With r²SCAN, we obtain for As substituting for O in rock-salt BaO (Fm-3m) (1 in 16) a net spin magnetic moment per cell of 1 μB.
With GGA-PBEsol, we obtain for Ba₃Ag₂Cd₂As₄ (P-3m1) (cell parameters taken from Ba₃Au₂Cd₂As₄) a lowest zone-centre optic mode frequency (negative when imaginary) of 33.55 cm-1.
Calculations on holes in TmPdAs (Pnma) with HSE yield a thermoelectric power at 900 K and a carrier density of 1e+18 cm⁻³ of -14 μV/K, a thermoelectric power at 900 K and a carrier density of 1e+19 cm⁻³ of -3 μV/K and a thermoelectric power at 900 K and a carrier density of 1e+20 cm⁻³ of 58 μV/K.
With r2SCAN+rVV10 shifted to the HSE06 gap, we obtain for Cs3Sc3ZrS8 (R-3m) an ordinary index no at 589 nm (E ⊥ c) of 2.57 and a refractive index for 589 nm light polarised parallel to the c-axis of 2.35.
With rVV10, we obtain for SiS (Cmc2₁) an a of 3.356 Å, a b-axis lattice constant of 13.45 Å, a unit-cell parameter c of 3.975 Å, a theoretical density of 2.227 g/cm³, a mean NN distance of 2.180 Å and a shortest S–X distance (X in the first shell) of 2.180 Å. Measurements on SiS (phase not stated) find a density of 1.853 g/cm³ (288 K).
Calculations on Hf₃Bi (I-4) with r2SCAN+rVV10 yield a net spin moment of 0.00 μ_B/atom.
With r2SCAN+rVV10 with HSE06 band edges, we obtain for Te on Zn's site in Zn4TeSe3 (P-43m) (in the growth that favours it most) a defect formation energy with EF halfway between the VBM and CBM of 2.25 eV.
With r2SCAN with HSE06 band edges, we obtain for a La_Al center in La₃BeAlS₇ (P6₃) a zero-phonon energy for hole capture at a centre of charge -2 of 2.51 eV, a relaxation energy E_rel (hole capture, initial charge -2) of 0.46 eV, a mean phonon energy ħω for hole capture at q = -2 of 40 meV, a classical hole capture barrier (q = -2) of 2.25 eV, an Eem (radiative h⁺ capture, initial charge -2) of 2.04 eV and a 300 K emission peak width (FWHM) for capture of a VBM hole by the -2 charge state of 0.40 eV.
With r²SCAN, we obtain for Na₅Pr₄Si₄O₁₆F (I-4) a heat of formation of -3.12 eV/atom.
Calculations on ordered AgTe₀.₅Se₀.₅S (Cc) with r2SCAN+rVV10 yield a hole mass mh at 6 degrees from [10−1] of 1.3 m0, a hole effective mass along b of 1.4 m0 and a hole mass mh at 4 degrees from [101] of 2.2 m0.
Calculations on Ni3N (P6322) (+1.2% biaxial strain in the (10-10) plane) with GGA-PBEsol yield a calculated energy gap of 0.00 eV.
Calculations on In₃Sn (C2/m) with r²SCAN yield a Sn 5p electron count per atom (filled states) of 2.3 and a normalized first moment of the occupied Sn 5p projected density of states about EF of -3.10 eV.